Calculated properties

* Ti2TaGeSi5 in C2: PBEsol elastic Debye temperature 627.2 K
* Zn3TeS2 in Cc, Cr on Zn's site: r²SCAN, against HSE06's band edges defect's donor level, below the conduction-band bottom 1.91 eV, defect's acceptor level, above the valence-band top 1.82 eV, defect's deepest level, from the nearer band edge 0.76 eV
* Sr3CrV2O9 in P-3m1: r²SCAN+U computed whole band gap of the insulating spin 1.63 eV
* NiRuGe$_4$ in Fmmm: PBEsol density of states within about 0.4 eV of the Fermi level 0.412 states/eV per atom
* erbium monophosphide (ErP) in Fm$\bar{3}$m, holes: HSE06 highest power factor over relaxation time (300 K) 1.7 ×10¹⁰ W/(m K² s), highest power factor over relaxation time (600 K) 5.8 ×10¹⁰ W/(m K² s), highest power factor over relaxation time (900 K) 11 ×10¹⁰ W/(m K² s)
* C5H4O3 in P212121: HSE06 computed band gap 5.0 eV
* Sb$_2$Se$_2$S in R3m: r²SCAN+rVV10 and r²SCAN elastic constant (C11) 92.0 GPa, elastic constant (C12) 30.2 GPa, elastic constant (C13) 19.2 GPa, elastic constant (C33) 37.5 GPa, elastic constant (C44) 19.0 GPa, elastic constant (C14) -9.1 GPa
* metallic silver (Ag), under uniaxial strain of +0.8% in the [111] direction: PBEsol resistivity times mean free path, ρλ (in the basal plane) 8.387 10⁻¹⁶ Ω m², resistivity times mean free path, ρλ (along c) 8.448 10⁻¹⁶ Ω m², energy relative to the unstrained cell 0.405 meV/atom, uniaxial stress, positive in tension 1.131 GPa
* AgScP2S6 in P-31c, P vacancy: HSE06 transition level above valence band (+1/-1) 1.56 eV, transition level below conduction band (+1/-1) 1.40 eV
* InGaBAs3 in P1: SG4 computed gap between filled and empty levels 0.000 eV
* BaAuIn6 in P4/mmm: r²SCAN volume 28 Å³/atom
* SbSe$_2$ in C2/m, H interstitial, at the allowed chemical potentials that minimize its formation energy: r²SCAN+rVV10 with HSE06 band edges formation energy with Fermi level in mid gap 1.15 eV
* SnNi$_2$Ho$_2$ in P4/mbm: r²SCAN width of hyperbolic range 0.00 eV, mean interband ε2 from 800 to 2500 nm 38
* argentic fluoride (AgF$_2$) in Immm: HSE06+D3(BJ) (remark: doubtful: the run may have ended in a false, metastable or unconverged electronic or spin state) density of states within about 0.2 eV of the Fermi level 0.152 states/eV per atom, mean Fermi velocity 8.487 10⁵ m/s
* Cu$_2$Sr$_3$O$_4$F$_2$ in I4/mmm: r²SCAN+U nearest neighbours (Cu–O) 1.94 Å, nearest neighbours (Sr–F) 2.47 Å, nearest neighbours (Sr–O) 2.55 Å
* ordered Cd$_{0.75}$Zn$_{0.25}$O in Pmn2$_1$, Pm on the Cd site, 2a (0, 0.16, 0), allowed μ$_i$ giving the lowest defect ΔH$_f$: r²SCAN with HSE06 band edges (remark: further charges may be stable; Its formation energy is below zero at every Fermi level, so either the crystal takes up this defect in bulk, or a competing phase that would limit it isn't listed) formation energy with Fermi level at valence band top (charge +1) -1.83 eV
* Ga$_3$Cu$_2$Mg$_4$ in C2/m: r²SCAN field gradient Vzz (Cu) 1.61 ×10²¹ V/m², field gradient's asymmetry (Cu) 0.40, quadrupole coupling size (Cu) 8.54 MHz, highest NQR line (Cu) 4.38 MHz
* Pt$_5$NiV$_2$ in Pbam: r²SCAN electrons per atom (filled shells, V 3d) 3.8, band centre from the Fermi level (filled shells, V 3d) -2.25 eV, electrons per atom (filled shells, Ni 3d) 8.8, band centre from the Fermi level (filled shells, Ni 3d) -2.01 eV, electrons per atom (filled shells, Pt 5d) 8.9, band centre from the Fermi level (filled shells, Pt 5d) -4.01 eV
* GaIr$_2$Ca$_2$ in Immm: r²SCAN states at Fermi level with spin-orbit coupling 0.48 per eV per atom
* chalcostibite CuSbS2 in Pnma: RPBE electronic permittivity 13.1
* Si$_{18.5}$Al$_{12.3}$Y$_{5.4}$O$_{63.7}$ glass: a learned potential density 2.844 g/cm³, number density 72.707 atoms/nm³, mean coordination of the cations 4.430
* h-boron nitride, +1.5% shear, axes [0001] and [1$\bar{1}$00]: rVV10 energy relative to the unstrained cell 0.049 meV/atom, shear stress 0.072 GPa
* Tb2Ge2O7 in Fd-3m, (111) surface: r²SCAN (remark: may be polar) surface energy 1.7 J/m2
* NiBa$_4$SbO$_8$ in Cmmm: r²SCAN+U bulk modulus 102 GPa